We ran DFT-PBE on DyAsS (space group Pnma, #62) (remark: 4f moments left out) and found that its net magnetic moment is 0.00 μB per formula unit.
We ran r²SCAN+U+rVV10 on TiGe6NbMoF24 (space group P-1, #2) (remark: the magnetic order is undecided) and found that its magnetic moment per formula unit is 3.00 μB.
When Ho2GaTe (space group Cmcm, #63) is calculated with r²SCAN+rVV10 (remark: 4f moments left out), the total magnetic moment per formula unit is 0.00 μB.
When Nd4N3S (space group Pm-3m, #221) is calculated with r²SCAN+rVV10 (remark: 4f moments left out), the magnetic moment is 0.00 μB per formula unit.
We ran optB86b-vdW on Rb2RuNOF5 (space group I4mm, #107) and found that its total moment μ_tot is 0.00 μB per formula unit.
When aluminum sulfide (space group R-3c, #167) is calculated with DFT-r2SCAN, the magnetic moment is 0.00 μB/formula unit.
We ran r²SCAN+rVV10 on HfZnP (space group Pm, #6) and found that its magnetic moment is 0.00 μB/formula unit.
We ran DFT-r2SCAN on GdMoO3 (space group Pnma, #62) and found that its total magnetic moment per formula unit is 0.00 μB.
When Mn2AlIn (space group P4/mmm, #123) is calculated with DFT-HSE06 (remark: another spin order may be lower), the total spin moment per formula unit is 7.14 μB.
When Cr2Ga2Se3S3 (space group Cm, #8) is calculated with optB88-vdW (remark: another spin order may be lower), the total magnetic moment is 6.0 μB per formula unit.
When CeAuSi (space group P63mc) is calculated with DFT-r2SCAN (remark: another spin order may be lower), the total magnetic moment per formula unit is 0.98 μB.
When KCrPO4 (space group C2/c, #15) is calculated with DFT-PBEsol, the total moment μ_tot is 0.00 μB per formula unit.
When Li2PuCl8 (space group C2/m) is calculated with r²SCAN+rVV10, the total magnetic moment per formula unit is 4.00 μB.
When La2MgHfO6 (space group R-3, #148) is calculated with DFT-HSE06, the total magnetic moment is 0.00 μB/formula unit.
When CuNi3Sn2S8 (space group Imm2, #44) is calculated with DFT-r2SCAN (remark: the magnetic order is undecided), the net moment per formula unit is 1.00 μB.
When Li4ZnP2 (space group R-3m, #166) is calculated with DFT-r2SCAN, the magnetic moment is 0.00 μB/formula unit.
We ran r²SCAN+rVV10 on Ga2Sb4O9 (space group P21) and found that its magnetic moment per formula unit is 0.00 μB.
We ran HSEsol on Ca4TiN4 (space group P-43m, #215) and found that its total spin moment per formula unit is 0.00 μB.
We ran DFT-r2SCAN on Ca3In (space group Fm-3m, #225) (remark: the magnetic order is undecided) and found that its magnetic moment is 0.00 μB per formula unit.
When Sr2HoSbO6 (space group Fm-3m) is calculated with DFT-r2SCAN (remark: 4f moments left out), the net magnetic moment per f.u. is 0.00 μ_B.
We ran DFT-PBE on Fe10Zn3Al3C2 (space group Pmm2) and found that its magnetic moment is 13.81 μB per formula unit.
We ran DFT-r2SCAN on Ca2Ni5B2 (space group R-3m) and found that its total spin moment is 0.00 μB per formula unit.
We ran r²SCAN+rVV10 on Be2AlPN4 (space group Pmn2_1, #31) and found that its magnetic moment is 0.00 μB per formula unit.
We ran PBE+U on Sr2NiNbO6 (space group Fm-3m, #225) (remark: other calculations of this phase find no net moment) and found that its net moment per formula unit is 1.0 μB.